Calculated properties

LaPt2Be3 (P6/mmm) / r2SCAN meta-GGA / cell volume per atom 15.4 Å³ per atom